Computed values

Ba6Ca2RuIr3O18 in Cm | DFT (r2SCAN) | 2p orbital population per O atom (occupied states): 5.0 | band center ε_2p − E_F of occupied O states: -3.57 eV
WBa5N5 in C2/m | r²SCAN+rVV10 | 5p orbital population per Ba atom (occupied states): 6.0 | mean energy of the filled barium 5p states measured from the valence band edge: -13.33 eV | 5d orbital population per W atom (occupied states): 3.6 | mean energy of the filled tungsten 5d states measured from the valence band edge: -4.36 eV | 2p orbital population per N atom (occupied states): 4.4 | mean energy of the filled nitrogen 2p states measured from the valence band edge: -2.64 eV
antifluorite K2PtCl6 in Fm-3m | r²SCAN+rVV10 | 3p orbital population per K atom (occupied states): 6.0 | mean energy of the filled potassium 3p states measured from the valence band edge: -11.57 eV | 5d orbital population per Pt atom (occupied states): 8.0 | mean energy of the filled platinum 5d states measured from the valence band edge: -3.30 eV | 3p orbital population per Cl atom (occupied states): 5.4 | mean energy of the filled chlorine 3p states measured from the valence band edge: -1.75 eV
Rh4Sr3As4 in Pmmm | DFT (r2SCAN) | 4d orbital population per Rh atom (occupied states): 8.5 | band center ε_4d − E_F of occupied Rh states: -2.23 eV | 4s orbital population per As atom (occupied states): 1.7 | band center ε_4s − E_F of occupied As states: -11.39 eV | 4p orbital population per As atom (occupied states): 3.8 | band center ε_4p − E_F of occupied As states: -3.52 eV